Calculated properties

r²SCAN gives La2Lu4CuAg (space group I4mm) a unit cell volume (16 atoms) of 441.2 Å³ and a volume per atom of 27.58 Å³. HSE06 gives CuAu-ordered Ga0.5Al0.5As (space group P-4m2) a unit cell volume (4 atoms) of 91.72 Å³ and a volume per atom of 22.93 Å³. r²SCAN+rVV10 predicts that CuMgBeInTe4 (space group Pc) has a unit cell volume (Z = 2) of 457.4 Å³. HSE06 gives Na2NiH4 (space group I4/mmm) a unit cell volume (14 atoms) of 136.0 Å³. MACE-MPA-0+D3(BJ) (machine-learned potential) gives Ba2YNbO6 (space group Fm-3m) a unit cell volume of 616.0 Å³, a number of atoms in the cell of 40 and a volume per atom of 15.40 Å³. r²SCAN gives YIrGe2 (space group Immm) a unit cell volume of 606.7 Å³ and a number of atoms in the cell of 32. r²SCAN+SOC gives BiGa2Al3As6 (space group P3m1) a unit cell volume of 297.2 Å³, a number of formula units Z of 1 and a volume per atom of 24.76 Å³. PBE gives CsRbFCl (space group P4mm) a unit cell volume of 142.5 Å³, a number of atoms in the cell of 4 and a volume per atom of 35.63 Å³. PBEsol gives In2Al2NP3 (space group Amm2) a unit cell volume (16 atoms) of 317.2 Å³. PBEsol predicts that Zr2V3Ir (space group R-3m) has a unit cell volume (hexagonal axes) of 289.6 Å³, a number of atoms in the cell of 18 and a volume per atom of 16.09 Å³. BEEF-vdW predicts that MoS2 (space group P63mc) has a unit cell volume of 115.4 Å³ and a number of formula units Z of 2. r²SCAN predicts that Ca2YPt3 (space group Cmmm) has a unit cell volume (Z = 4) of 503.5 Å³ and a volume per atom of 20.98 Å³. PBE predicts that DyPtBi (space group F-43m) has a unit cell volume (12 atoms) of 311.5 Å³. MACE-MPA-0 (machine-learned potential) predicts that Ga2AlInO6 (space group Cm) has a unit cell volume of 231.8 Å³ and a number of atoms in the cell of 20. LDA predicts that Y3InO (space group Pm-3m) has a unit cell volume of 101.2 Å³ and a number of formula units Z of 1. r²SCAN gives reidite (ZrSiO4) (space group I41/a) a unit cell volume of 236.6 Å³ and a number of formula units Z of 4. PBEsol gives K2MgC2O6 (space group R-3m) a unit cell volume (hexagonal axes, 33 atoms) of 395.7 Å³ and a volume per atom of 11.99 Å³. AM05 predicts that Zr2CO (space group R-3m) has a unit cell volume (hexagonal axes, Z = 3) of 148.0 Å³ and a volume per atom of 12.33 Å³. HSE06 predicts that Nb3Mo5 (space group Amm2) has a unit cell volume of 259.0 Å³ and a number of formula units Z of 2. r²SCAN gives KEu2TaO6 (space group C2/m) a unit cell volume of 582.8 Å³ and a number of formula units Z of 4. LDA gives ZnTe (space group P6422) a unit cell volume (6 atoms) of 144.4 Å³. HSE06 gives paratellurite (TeO2) a unit cell volume of 184.3 Å³ and a number of atoms in the cell of 12. r²SCAN predicts that ErHS (space group P4/nmm) has a unit cell volume of 88.92 Å³ and a number of formula units Z of 2. r²SCAN+U+rVV10 predicts that CsScCrCl6 (space group C2) has a unit cell volume of 562.9 Å³ and a number of formula units Z of 2.